compound; space group; case; theory; result
rock-salt MgSe; Fm-3m; -1.5% uniaxial strain along [111]; SCAN+rVV10; "strain energy per atom 1.754 meV/atom; uniaxial stress (+ tensile, − compressive) -1.793 GPa"
Nb2VW3Mo6; Immm, No. 71; -; r²SCAN; "unscreened plasma energy of the conduction electrons 6.82 eV; minimum unscreened plasma energy over polarizations 6.53 eV; ħω of the lowest plasmon 11.07 eV; −ε1/ε2 at 633 nm 0.09; solar absorptivity of the opaque material 34 %; luminous transmittance of a 10 nm thick film 16 %"
CsRb2Cd2Cl7; I4/mmm, No. 139; -; r2SCAN+SOC; "SOC-induced valence-band spin splitting 0.00 meV; linear spin-splitting coefficient for holes 0.00 eV Å; conduction-band spin splitting 0.00 meV; conduction-band spin-splitting coefficient α 0.00 eV Å"
CaSnB; P-6m2; -; r²SCAN; "2p-projected electron count per B site in the occupied bands 3.0; occupied B 2p band centre relative to EF -3.42 eV; 5s-projected electron count per Sn site in the occupied bands 1.2; occupied Sn 5s band centre relative to EF -9.08 eV; 5p-projected electron count per Sn site in the occupied bands 3.0; occupied Sn 5p band centre relative to EF -3.83 eV"
perovskite samarium manganite; -; -; r2SCAN+U; "effective density of states at the valence band edge at 300 K 1.1e+20 per cm³; E(VB) − E(VB−1) in the spin channel of the valence-band maximum 0.55 eV; energy separation between the spin-up and spin-down valence-band maxima 1.72 eV"
La2FeN2; I4/mmm, No. 139; -; r²SCAN; "wavelength of the dip in reflectivity 610 nm; reflectivity at the dip wavelength 26 %"
Sr3Ca3SnS8; R-3m, No. 166; -; r2SCAN+rVV10; "closest Sn–S contact distance 2.61 Å; closest Ca–S contact distance 2.85 Å; closest Sr–S contact distance 2.95 Å"
Cs4CaSn3Cl12; Im-3m; -; r2SCAN+rVV10; electron effective mass m* 0.38 mₑ
Sc2RuSi2; C2/m, No. 12; (010) facet, top layer Sc2RuSi2, then Sc2RuSi2; r²SCAN; mean of the two principal surface stresses (tension positive) 1.3 N/m
Sm2SiO4Se; Pbcm, No. 57; 2p3/2 core orbital of silicon; HSE06; binding energy EB (E_VBM = 0) 101.04 eV
La4P2SeCl; P2/m, No. 10; -; r2SCAN+rVV10; "real part of the relative permittivity at 633 nm 0.83; ε″(633 nm) 1.5"
BaMgBiF; P4/nmm, No. 129; -; PBEsol; electron effective mass m* 0.33 mₑ